crystal  space group  functional  electronic band gap at the r2SCAN level without SOC [eV]  measured
Li2Ca2US6  C2/m  r2SCAN meta-GGA  1.21  -
Ag1 Au1 O2  #14  r2SCAN meta-GGA  0.80  -
cubic KClO4  F-43m  r2SCAN meta-GGA  6.04  KClO4 (Pnma): band gap = 6.0 eV (approximate value)
KLiThBr6  P-31c  r2SCAN meta-GGA  4.54  -
C22H12N4  #2  r2SCAN meta-GGA  0.57  -
C11H10Cu2I2N2S  #2  r2SCAN meta-GGA  1.75  -
C14H10IN  #9  r2SCAN meta-GGA  3.42  -
Br2 I4 Tl2 Zr1  #12  r2SCAN meta-GGA  2.01  -
cubic perovskite potassium calcium fluoride  -  r2SCAN meta-GGA  7.14  KCaF3 (Pnma): band gap = 10.86 eV
AsP3  Pm  r2SCAN meta-GGA  0.20  -
Br5 Cs3 Zn1  #140  r2SCAN meta-GGA  4.45  -
C3H10N10O2  #2  r2SCAN meta-GGA  3.48  -
Ag1 Br2 I1 Li2  #36  r2SCAN meta-GGA  3.53  -
C12H13NO5  #2  r2SCAN meta-GGA  2.90  -
Fr3 I1 O6 Rb2  #12  r2SCAN meta-GGA  2.01  -
Bi1 Ga1 O3  #54  r2SCAN meta-GGA  2.40  -
C20H18N4  #2  r2SCAN meta-GGA  2.02  -
Cs5 F2 O4 Sb1  #38  r2SCAN meta-GGA  3.64  -